At the MACE-MPA-0 (machine-learned potential) level, Sc2GeSiO7 (#8) shows a volume of the conventional unit cell of 271.7 Å³, a number of formula units Z of 2 and a volume per atom of 12.35 Å³. At the r2SCAN meta-GGA level, ScFe6Sn6 (#191) shows a volume of the unit cell of 222.3 Å³ and a number of atoms in the cell of 13. At the DFT-LDA level, cristobalite silicon dioxide (#92) shows a volume of the conventional unit cell of 169.2 Å³ and a number of formula units Z of 4. At the DFT (PBEsol) level, C2S (#14) shows a unit-cell volume of 373.0 Å³ and a number of formula units Z of 4. According to N12, Sc3GeTe2 (#71) has a cell volume of 271.6 Å³ and a number of atoms in the cell of 12. According to DFT (PBEsol), SrPtSO6 (P312) has a conventional cell volume (9 atoms) of 110.8 Å³. According to DFT (PBE), CsTl2Cl3 (#164) has a volume of the unit cell of 200.5 Å³ and a number of formula units Z of 1. At the r2SCAN meta-GGA level, LuMgGaO4 (#160) shows a volume of the conventional unit cell (hexagonal axes, Z = 3) of 250.1 Å³. According to r2SCAN+U+rVV10, CoSnF7 (#14) has a unit cell volume (36 atoms) of 445.7 Å³. According to r2SCAN+U+rVV10, cubic tricobalt tetraoxide has a volume of the conventional unit cell of 524.2 Å³ and a number of formula units Z of 8. According to PET-OMat-S (machine-learned potential), TiWNi3Al3 (R3m) has a unit cell volume (hexagonal axes, Z = 3) of 323.4 Å³ and a volume per atom of 13.48 Å³. According to HSE06+D3, rubidium silver bismuth chloride (#225) has a cell volume (Z = 4) of 1205 Å³.